Simulation summary

crystal, space group, method, result
Pb₄S₅Sn, #166, PBE, volume of the conventional unit cell (hexagonal axes) 800.5 Å³; number of atoms in the cell 30
CuInO, #67, PBE, unit cell volume (Z = 4) 225.1 Å³
LaZnAl, Imma, r2SCAN+rVV10, volume of the conventional unit cell (12 atoms) 255.4 Å³
BiOF (bismuth oxide fluoride), #87, HSE06, unit-cell volume (24 atoms) 530.6 Å³; volume per atom 22.11 Å³
B1 vanadium monocarbide, -, PBE, unit cell volume (8 atoms) 72.44 Å³
Zr3GeO, Cmcm, r2SCAN, unit cell volume (20 atoms) 335.8 Å³
Hg₄MgSSe₃Te, #6, PET-MAD-S 1.6 (machine-learned potential), unit-cell volume (20 atoms) 590.3 Å³
Cs2Ni3S4, P63/mmc, r2SCAN, unit cell volume (18 atoms) 452.0 Å³
Fe₃NiTa₂, #166, EAM (force field), "unit cell volume (hexagonal axes, 18 atoms) 233.3 Å³; volume per atom 12.96 Å³"
GaIr₂Nb₂Sb, #122, HSE06, unit cell volume 449.5 Å³; number of atoms in the cell 24; volume per atom 18.73 Å³
Li₅Nb₆NiO₁₈, #143, r2SCAN, conventional cell volume 318.9 Å³; number of atoms in the cell 30; volume per atom 10.63 Å³
CaHMgN, #119, r2SCAN, unit cell volume (Z = 4) 213.6 Å³